Simulation summary

[r2SCAN] KNaNbOF5 (P4/nmm): volume of the unit cell (18 atoms) = 298.3 Å³
[r2SCAN] YSnSbO6 (P-31m): volume of the unit cell = 238.8 Å³, number of atoms in the cell = 18
[r2SCAN] SrPdIrO6 (P-31c): volume of the unit cell (18 atoms) = 251.1 Å³, volume per atom = 13.95 Å³
[r2SCAN] In8Pb2Sn (C2/m): volume of the unit cell (22 atoms) = 603.0 Å³
[r2SCAN] FeSi (P4/mmm): volume of the unit cell (18 atoms) = 197.8 Å³
[SevenNet-l3i5+D3(BJ) (machine-learned potential)] ferroelectric LiTaO3 (R3c): volume of the unit cell (hexagonal axes) = 318.8 Å³, number of atoms in the cell = 30
[r2SCAN] Pd3Cu21Ag2Au10 (C2/m): volume of the unit cell = 994.3 Å³, number of formula units Z = 2
[r²SCAN+rVV10] Pb3As2 (R-3m): volume of the unit cell (hexagonal axes, Z = 3) = 429.8 Å³, volume per atom = 28.65 Å³
[r2SCAN] Sc4Ag4Al3In (Imm2): volume of the unit cell = 463.5 Å³, number of atoms in the cell = 24, volume per atom = 19.31 Å³
[BEEF-vdW] Ta2WB2 (P4/mbm): volume of the unit cell (Z = 2) = 123.3 Å³
[EAM (force field)] Ag3Cu (R-3m): volume of the unit cell (hexagonal axes, Z = 3) = 190.1 Å³, volume per atom = 15.84 Å³
[r2SCAN] ScZr2Ni2 (C2/m): volume of the unit cell = 359.6 Å³, number of formula units Z = 4